When rock-salt silver bromide in Fm3̄m is calculated with HSEsol, the Debye temperature T_D is 153 K. Experiment gives it a Debye temperature of 140 K (calorimetric, Debye fit near T = 0.3 theta).
When CdSb-type zinc monoantimonide is calculated with r2SCAN meta-GGA, the theoretical min. direct gap (incl. SOC) is 0.64 eV.
We ran PBEsol+DMFT on monoclinic Mn₂NbTe₆ in C2/m (biaxially strained by +0.8% in the (010) plane) and found that its max. long-lived d moment (PM state) is 2.860 Bohr magnetons and its max. instantaneous d moment is 3.170 Bohr magnetons.
When monoclinic RhMg₃La in P2₁/m is calculated with r2SCAN meta-GGA, the Im ε_inter at ħω = 0.5 eV is 83, the Im ε_inter at ħω = 0.75 eV is 65, the Im ε_inter at ħω = 1 eV is 55, the Im ε_inter at ħω = 1.25 eV is 38, the Im ε_inter at ħω = 1.5 eV is 25 and the Im ε_inter at ħω = 2 eV is 17.
We ran mBEEF on KNi2Se2 in I4/mmm (at 12 GPa) and found that its density of states within about 0.2 eV of the Fermi energy is 0.871 states/eV per atom.
When cubic ZnNiCoTi in F4̄3m is calculated with r2SCAN meta-GGA, the modulus of elasticity in shear is 85.1 GPa, the Young's modulus of elasticity is 219 GPa, the ν is 0.29, the D_calc is 7.79 g/cm³, the hydrostatic bulk modulus is 171 GPa and the universal anisotropy factor A_U is 0.88.
We ran MACE-MPA-0 (machine-learned potential) on tetragonal PdLaCa in I4mm and found that its lowest ω_opt(Γ) (< 0 if imaginary) is 62.74 cm-1.
We ran GGA-PBEsol on tetragonal TiCu₄Te₄ in I4̄2m (P = 2 GPa) and found that its lowest ω_opt(Γ) (< 0 if imaginary) is 59.90 cm-1.
When the (001) surface of Ba6O5F in C2/m (ending in half a plane of Ba over 3 O) is calculated with r2SCAN meta-GGA, the workfunction is 2.53 eV.
When CsK2TlBr6 in R3 is calculated with r2SCAN+rVV10, the cell volume per atom is 39.5 Å³ per atom.
When Sr2AuZn in P21/m is calculated with r2SCAN meta-GGA, the stiffness coefficient c11 is 45.2 GPa, the stiffness coefficient c12 is 26.1 GPa, the stiffness coefficient c13 is 23.0 GPa, the stiffness coefficient c22 is 58.6 GPa, the stiffness coefficient c23 is 25.9 GPa and the stiffness coefficient c33 is 48.1 GPa.
We ran r2SCAN+rVV10 on triclinic C₁₈H₁₂Lu₂O₁₄ in P1̄ and found that its hole effective mass at 7° from [111̄] is 22 m_e and its hole effective mass at 5° from [11̄0] is 29 m_e.
We ran r2SCAN meta-GGA on SrNi4C2 in Cmmm and found that its theoretical band gap is 0.00 eV.
When orthorhombic Ga₂Zn₁₀Y in Fmmm is calculated with r2SCAN meta-GGA, the bare Drude plasma energy is 5.51 eV, the smallest principal Drude plasma energy ħω_p is 4.92 eV, the energy of the lowest plasmon mode is 12.87 eV, the localized surface plasmon resonance quality factor −ε_1/ε_2 at 633 nm is 0.25, the solar absorptance α_s (opaque) is 28 % and the visible light transmittance of a 10 nm film is 9 %.
We ran HSE06 hybrid DFT on interstitial H in Li2W2O7 in P-1 and found that its charge-state transition level (+/0) referenced to the VBM is 3.57 eV, its charge-state transition level (+/0) under the CBM is 1.54 eV, its charge-state transition level (0/-) referenced to the VBM is 4.79 eV and its charge-state transition level (0/-) under the CBM is 0.32 eV.
We ran SevenNet-l3i5 (machine-learned potential) on tetragonal ZnNi₃Sr₂Ge₄ in P4̄m2 and found that its cell volume per atom is 18.2 Å³ per atom.